At the r2SCAN+U level, a monoclinic MnSe₂O₅(001) slab [C2/c] (top layer Se, then O) shows a site-projected magnetic moment of the outermost Mn atoms of 4.20 μB.

At the r²SCAN level, a Ruddlesden–Popper Sr₄Ru₃O₁₀(110) slab [Cmce] (top layer O (out of RuO), then SrO₂, Ru (out of RuO) and SrO₂) shows a site-projected magnetic moment of the outermost Ru atoms of 1.09 μB.